Simulation summary

r2SCAN + SOC predicts that Cs₃MgH₅ (cesium magnesium hydride) in I4/mcm, #140 has a bandgap (r2SCAN, SOC included) of 2.97 eV. r2SCAN gives CaGaSi (calcium gallium silicide) in I4₁md, #109 an interband contribution to ε2 at 3 eV of 14 and an interband contribution to ε2 at 5 eV of 7.6.